DFT results

Task: estimate the r²SCAN+rVV10 result for Ba2(C2HO4)2(C2O4)·2H2O (space group P2_1/c).
Answer: energy above the hull (EAH) 54 meV atom⁻¹, E_coh 5.29 eV per atom and theoretical density 2.90 g/cm3

Q: What does r²SCAN+U+rVV10 give for MnFe2Cl8 (space group C2/m)?
A: The energy above the hull (EAH) is 52 meV atom⁻¹ and the theoretical density is 2.65 g/cm3.

Task: estimate the r2SCAN result for Au2 Sc1 (space group I4/mmm).
Answer: a-axis plasma energy 4.8 eV and ωp (E ∥ c) 4.2 eV

Task: estimate the HSE06 result for KAgCoCl6 (space group C2).
Answer: theoretical minimum direct energy gap 1.36 eV

Task: estimate the r²SCAN+rVV10 result for hexagonal Ti2AlC (0001)/scheelite-type SrZnF4 (101).
Answer: shortest distance across the interface 2.12 angstrom and dipole-induced potential shift at the interface 1.47 eV

Q: What does r²SCAN+U give for Cs4 Cu6 O5 (space group P6_3/m)?
A: The theoretical minimum direct energy gap is 1.90 eV and the theoretical band gap with SOC is 1.79 eV.

Task: estimate the MACE-MPA-0 (machine-learned potential) result for Au1 Ni1 Sr1 Zn2 (space group Cmcm).
Answer: volume 20.1 A^3/atom

Q: What does HSE06 give for an O_P-Te_P pair in zinc-blende GaP (remark: the host may rearrange around O_P–Te_P(0); shallow levels aren't counted)?
A: The minimum stable defect charge q is 0 e.

Task: estimate the r2SCAN result for CaRuPdGe2 (space group I-4m2).
Answer: shortest Pd–Ge bond length 2.46 angstrom, shortest Ru–Ge bond length 2.46 angstrom and shortest Ca–Ge bond length 3.22 angstrom

Task: estimate the r²SCAN+U and HSE06 result for BaDyFe4O7 (space group P1) (remark: signs depend on the cell's orientation).
Answer: piezoelectric matrix element e31 (stress-charge form) 0.31 C/m2, piezoelectric matrix element e32 (stress-charge form) -0.76 C/m2, piezoelectric matrix element e33 (stress-charge form) -0.16 C/m2, piezoelectric matrix element e34 (stress-charge form) 0.09 C/m2, piezoelectric matrix element e35 (stress-charge form) 0.10 C/m2 and piezoelectric matrix element e36 (stress-charge form) -0.25 C/m2

Task: estimate the r2SCAN result for Au2CoSnS4 (space group I-42m) (remark: without LO-TO splitting).
Answer: top zone-centre optical mode 350 1/cm

Q: What does r2SCAN give for Ba4 In1 O12 Pu3 (space group Im-3m)?
A: The total magnetic moment per atom is 0.55 μ_B/atom.

Q: What does r2SCAN give for Al3 Fe4 W1 (space group P4/mmm)?
A: The D(EF) is 0.51 per eV per atom.

Q: What does r²SCAN with HSE06 band edges give for the point defect H_i in 2H-AgAlO2 (in equilibrium with the phases into which the crystal would decompose)?
A: The ΔEf(q = +1) with the Fermi energy at the VBM is 0.65 eV.

Task: estimate the r²SCAN+U result for rhombohedral BiFeO3.
Answer: specific heat (300 K) 0.331 J/g·K

Q: What does r2SCAN give for Cu2 Hf1 Zn1 (space group P6_3/mmc)?
A: The ε2^inter(3 eV) is 14 and the ε2^inter(5 eV) is 10.